crystal; space group; theory; result
CsRbFe2Cl8; C2/m; r²SCAN+U+rVV10; average on-site plus induced spin moment μs per Fe 5 μ_B
EuMg2H6; P4/mmm; r²SCAN+U; average on-site plus induced spin moment μs per Eu 7 μ_B
Ag2BiZnF8; P2/m; r²SCAN; average on-site plus induced spin moment μs per Ag 0.50 μ_B
inverse weberite MnFeF5·2H2O; -; r²SCAN+U; "average on-site plus induced spin moment μs per Mn 5 μ_B; average on-site plus induced spin moment μs per Fe 5 μ_B"
K2CuFeCl6; Fm-3m; r²SCAN+U; average on-site plus induced spin moment μs per Fe 5 μ_B
Fr2TcBr6; Fm-3m; r²SCAN+rVV10; average on-site plus induced spin moment μs per Tc 3 μ_B
YSc2Te; Cmcm; r²SCAN; "average on-site plus induced spin moment μs per Y 0.24 μ_B; average on-site plus induced spin moment μs per Sc 0.33 μ_B"
Li4ScOsO6; C2; r²SCAN; average on-site plus induced spin moment μs per Os 3 μ_B